Computed values

1. BaNiF4 (Cmc21): PBE cell volume 370.7 Å³, number of formula units Z 4, volume per atom 15.44 Å³
2. SnF4 (I41/amd): r2SCAN+rVV10 cell volume 231.2 Å³, number of atoms in the cell 20
3. ZrIrAl (P6₃/mmc): r2SCAN+rVV10 cell volume (Z = 2) 103.5 Å³
4. Ca₂FeNi₃P₄ (P4̄m2): r2SCAN cell volume 145.7 Å³, number of atoms in the cell 10
5. fluorite cadmium(II) fluoride: r2SCAN cell volume (Z = 4) 156.4 Å³
6. CePrH₆ (P4/mmm): PBE cell volume (Z = 1) 79.17 Å³
7. LaNi₂Ge₂ (I4/mmm): CHGNet 0.3.0 (machine-learned potential) cell volume (10 atoms) 175.1 Å³
8. Li₃MoCl₆ (R3m): r2SCAN+D4 cell volume (hexagonal axes, 60 atoms) 1279 Å³, volume per atom 21.31 Å³
9. NiRhIr₆ (P4/mmm): r2SCAN cell volume (Z = 1) 110.4 Å³
10. K4Y3PaTe8 (R-3m): r2SCAN+rVV10 cell volume (hexagonal axes) 1692 Å³, number of atoms in the cell 48
11. ZnInAsSe (R3m): HSE06 cell volume (hexagonal axes) 312.8 Å³, number of atoms in the cell 12
12. Ti₂NbWC₃ (Cm): PET-MAD-S 1.6 (machine-learned potential) cell volume 162.4 Å³, number of formula units Z 2
13. CaMg2Mn2(CN2)5 (P-1): r2SCAN+rVV10 cell volume (20 atoms) 231.0 Å³
14. ZrCu5 (F-43m): r2SCAN cell volume 317.8 Å³, number of formula units Z 4, volume per atom 13.24 Å³
15. NbMoAg₂Al₄ (P4̄m2): r2SCAN cell volume 128.0 Å³, number of formula units Z 1, volume per atom 16.00 Å³
16. HgZnSe₂ (P3m1): r2SCAN cell volume 103.9 Å³, number of formula units Z 1, volume per atom 25.96 Å³